Simulation summary

## Rb3Ca2Cl7 [I4/mmm]
r2SCAN results
magnetic moment: 0.00 μB per formula unit

## Cr3B4 [Immm]
r2SCAN results
magnetic moment per formula unit: 0.00 μB

## CePtIn2 [Cmcm]
r2SCAN results
magnetic moment per formula unit: 1.26 μB

## FeWO4Cl [P4/nmm]
HSE06 results
remark: not the ground state
total spin moment per formula unit: 5.00 μB

## Ba2CaFeV2F14 [C2/c]
r2SCAN+U results
magnetic moment: 0.00 μB per formula unit

## Mg2Cr5C3 [R3m]
r2SCAN results
total spin moment per formula unit: 2.04 μB

## HfMnAs2 [Pnnm]
r2SCAN results
total magnetic moment: 4.27 μB/formula unit

## NaCl-type HfC
r2SCAN results
magnetic moment per formula unit: 0.00 μB